Calculated properties

| Formula | Symmetry | Theory | Result |
|---|---|---|---|
| FeOF | P21/c | r2SCAN+U | cell volume V 133.7 Å³; number of atoms in the cell 12 |
| Ni4Pt2RuCo | Pmmm, no. 47 | SevenNet-l3i5 (machine-learned potential) | cell volume V (8 atoms) 100.3 Å³ |
| AlIn2La6Ge | F222, no. 22 | HSE12 | cell volume V (Z = 4) 1227 Å³; volume per atom 30.68 Å³ |
| AuRb2Cs3Sb2 | R-3m, no. 166 | PBEsol | cell volume V (hexagonal axes, Z = 3) 995.5 Å³; volume per atom 41.48 Å³ |
| CaTeO3 (calcium tellurite) | P21, no. 4 | r2SCAN | cell volume V (Z = 6) 515.4 Å³; volume per atom 17.18 Å³ |
| BiOF (bismuth oxyfluoride) | R-3m, no. 166 | r2SCAN | cell volume V (hexagonal axes, Z = 6) 278.1 Å³ |
| Ni4Pd2PtFe | P4mm, no. 99 | r2SCAN | cell volume V 100.3 Å³; number of formula units Z 1; volume per atom 12.54 Å³ |
| Sc5BiSb4 | C2/m | r2SCAN | cell volume V 515.4 Å³; number of formula units Z 2; volume per atom 25.77 Å³ |
| AgCu3Ba4 | Pmm2, no. 25 | r2SCAN | cell volume V (8 atoms) 277.5 Å³ |
| Cd2Mg2RbKCs2Sb4 | Fmm2, no. 42 | LDA | cell volume V 1583 Å³; number of formula units Z 4 |
| VZrTa10 | C2/m, no. 12 | HISS | cell volume V (24 atoms) 435.5 Å³ |
| GaNi4Sr2Ge | P21/m, no. 11 | r2SCAN | cell volume V (16 atoms) 306.4 Å³ |